Calculated properties

rock-salt NaBr (#225) by r²SCAN+rVV10 → vibrational entropy S_vib at T = 50 K 12.2 J/(mol K), vibrational entropy S_vib at T = 100 K 33.8 J/(mol K), vibrational entropy S_vib at T = 200 K 63.8 J/(mol K), vibrational entropy S_vib at T = 298 K 82.8 J/(mol K), vibrational entropy S_vib at T = 600 K 117.2 J/(mol K), vibrational entropy S_vib at T = 1000 K 142.6 J/(mol K) [experimental value: standard entropy = 86.8 J/(mol K) (298 K)]
Ga4AgMg5 (#123) by r²SCAN → E_hull 49 meV/atom, cohesive energy E_c 2.41 eV/atom, N(E_F) 0.31 per eV per atom, bare electronic specific heat coefficient γ 7.4 mJ/(mol K²), theoretical density 4.56 g/cm^3
GaHg3I (#1) by r²SCAN+rVV10 → E_hull 70 meV/atom, cohesive energy E_c 1.42 eV/atom, N(E_F) 0.18 per eV per atom, bare electronic specific heat coefficient γ 2.15 mJ/(mol K²), theoretical density 9.43 g/cm^3, SOC-corrected formation energy -0.065 eV/atom
VTiHfTe6 (#156), (0001) biaxial strain, ε = -1.6% by PBEsol+DMFT → coefficient of the T-linear term in the electronic heat capacity 25.218 mJ/(mol K²)
Pd2SeS (P-4m2) by r²SCAN → E_hull 35 meV/atom, cohesive energy E_c 3.82 eV/atom, N(E_F) 0.15 per eV per atom, bare electronic specific heat coefficient γ 1.40 mJ/(mol K²), theoretical density 6.62 g/cm^3
Al3CuLa4O12 (#2) by harmonic phonons (r²SCAN, with PBEsol+U's Born charges) → first phonon band gap edge ratio from r2SCAN (upper/lower, 1 when there is no gap) 1, zero-point energy E_ZP from r2SCAN phonons 65.5 meV/atom, entropy of lattice vibrations at 298 K at the r2SCAN level 382 J/(mol K), harmonic heat capacity C_V at 298 K (r2SCAN) 384 J/(mol K)
In2Pd3CoSe6 (#164) by r²SCAN → E_hull 58 meV/atom, cohesive energy E_c 3.52 eV/atom, N(E_F) 0.20 per eV per atom, bare electronic specific heat coefficient γ 5.8 mJ/(mol K²), theoretical density 7.30 g/cm^3
ZnAg5Ba6 (#65) by r²SCAN → E_hull 42 meV/atom, cohesive energy E_c 2.55 eV/atom, N(E_F) 0.96 per eV per atom, bare electronic specific heat coefficient γ 27.1 mJ/(mol K²), theoretical density 5.81 g/cm^3